Simulation summary

| crystal | space group | case | functional | E_f [eV per atom] |
|---|---|---|---|---|
| rhombohedral sodium orthothioborate | #155 | - | DFT (PBE) | -0.93 |
| tetragonal cesium permanganate | #141 | no spin | r2SCAN meta-GGA | -1.59 |
| tetragonal PbIrKH6 | #129 | - | r2SCAN meta-GGA | -0.24 |
| Ag2BaHg2O4 | P4/nbm | - | r2SCAN meta-GGA | -0.95 |
| tetragonal LuKOF2 | #123 | - | DFT (PBE) | -3.22 |
| perovskite potassium magnesium hydride | - | - | HSE06 hybrid DFT | -0.30 |
| monoclinic Mn2Mg3Na5Se10 | #12 | - | r2SCAN meta-GGA | -1.12 |
| Mo3Al2Si4 | C2 | - | r2SCAN meta-GGA | -0.44 |
| orthorhombic InCoBa2O5 | #74 | - | r²SCAN+U | -2.27 |
| W4S3Se5 | P3m1 | P3m1 order with 30% unlike pairs | PBE+D3(BJ) | -0.69 |
| monoclinic strontium metatantalate | #15 | no spin | DFT (PBE) | -3.00 |
| rhombohedral ScRbS2 | #166 | - | MACE-MPA-0 (machine-learned potential) | -1.72 |